* Co4Ti3Al [Im-3m]: vdW-DF-cx volume of the unit cell 197.9 Å³, number of formula units Z 2
* As4BaKLi2Nb2 [P-4m2]: r²SCAN volume of the unit cell 243.5 Å³, number of atoms in the cell 10
* PtS3Sn [R-3]: r2SCAN+rVV10 volume of the unit cell (hexagonal axes, Z = 6) 666.6 Å³
* BInP2 [P-3m1]: r²SCAN volume of the unit cell (Z = 2) 138.0 Å³, volume per atom 17.25 Å³
* BaCoSO [Cmcm]: MACE-MPA-0 (machine-learned potential) volume of the unit cell 318.5 Å³, number of formula units Z 4
* Bi4CaCs4Mg2Sr [Fmm2]: SevenNet-0 (machine-learned potential) volume of the unit cell 2112 Å³, number of formula units Z 4
* Ag4F5Na [R-3m]: r²SCAN volume of the unit cell (hexagonal axes, 30 atoms) 414.6 Å³
* alpha-gallium(III) oxide: GGA-PBE volume of the unit cell (hexagonal axes) 302.5 Å³, number of formula units Z 6
* K2Te [P63/mmc]: DFT-LDA volume of the unit cell 203.6 Å³, number of atoms in the cell 6, volume per atom 33.94 Å³
* FeCo6Cu [Fm-3m]: r²SCAN volume of the unit cell 353.6 Å³, number of formula units Z 4
* Li8O6Zr [R-3]: PET-OMat-S+D3(BJ) (machine-learned potential) volume of the unit cell (hexagonal axes, Z = 3) 389.5 Å³, volume per atom 8.655 Å³
* NbMo [Cmmm]: MACE-MPA-0 (machine-learned potential) volume of the unit cell 67.14 Å³, number of formula units Z 2, volume per atom 16.79 Å³
* AgBiF2S [Cmcm]: GGA-PBEsol volume of the unit cell 385.3 Å³, number of formula units Z 4, volume per atom 19.26 Å³
* AuGaO3 [C2/c]: GGA-PBE volume of the unit cell 254.7 Å³, number of formula units Z 4
* Co6Fe2NiSi3 [I4/mmm]: MACE-MPA-0 (machine-learned potential) volume of the unit cell 262.9 Å³, number of atoms in the cell 24
* RuCuAl6 [P-6m2]: RPBE volume of the unit cell 126.7 Å³, number of formula units Z 1, volume per atom 15.84 Å³